[HSE06] Mg₂RhAlIn₂ (C2/m): unit cell volume = 235.1 Å³, number of atoms in the cell = 12, volume per atom = 19.59 Å³